Simulation summary

Crystal; Symmetry; Theory; Result
MgGeO2; Amm2; PBE; "cell volume 312.0 Å³; number of atoms in the cell 24; volume per atom 13.00 Å³"
Sn2TaS3Te3; P3m1; optB88-vdW; cell volume (9 atoms) 242.4 Å³